{"compound": "tetragonal InGa2AlP4", "space_group": "P-4m2", "method": "GFN1-xTB (tight binding)", "cell volume V [Å³]": 183.3, "number of formula units Z": 1, "volume per atom [Å³]": 22.91}
{"compound": "monoclinic Fe2CoNi", "space_group": "Cm", "method": "SevenNet-0 (machine-learned potential)", "cell volume V [Å³]": 88.14, "number of formula units Z": 2}
{"compound": "monoclinic Ba(VO)2(PO4)2", "space_group": "Cc", "method": "r²SCAN+U", "cell volume V [Å³]": 1462, "number of atoms in the cell": 120}
{"compound": "ilmenite-type MgGeO3", "space_group": "R-3", "method": "LDA", "cell volume V (hexagonal axes, Z = 6) [Å³]": 285.7}
{"compound": "tetragonal PtNiAgAl3", "space_group": "P4mm", "method": "AM05", "cell volume V [Å³]": 84.27, "number of atoms in the cell": 6}
{"compound": "monoclinic Li5ZrP3", "space_group": "C2/c", "method": "GGA-PBE", "cell volume V (36 atoms) [Å³]": 642.8, "volume per atom [Å³]": 17.85}
{"compound": "orthorhombic Sr2TaNO3", "space_group": "Cmcm", "method": "GGA-PBEsol", "cell volume V [Å³]": 407.6, "number of atoms in the cell": 28}
{"compound": "orthorhombic NH4B3H8", "space_group": "Cmcm", "method": "r²SCAN+rVV10", "cell volume V [Å³]": 460.8, "number of atoms in the cell": 64, "volume per atom [Å³]": 7.200}
{"compound": "MgSc3C", "space_group": "Cmmm", "method": "MACE-MPA-0 (machine-learned potential)", "cell volume V [Å³]": 391.2, "number of atoms in the cell": 20}
{"compound": "monoclinic NaInGeS3", "space_group": "P21/m", "method": "r²SCAN+rVV10", "cell volume V [Å³]": 265.7, "number of atoms in the cell": 12, "volume per atom [Å³]": 22.14}
{"compound": "orthorhombic Ga3AlP3Sb", "space_group": "Pmm2", "method": "PET-OMAD-S (machine-learned potential)", "cell volume V [Å³]": 176.7, "number of formula units Z": 1, "volume per atom [Å³]": 22.09}
{"compound": "MnIr2Se4", "space_group": "P2/m", "method": "r²SCAN", "cell volume V [Å³]": 132.5, "number of atoms in the cell": 7}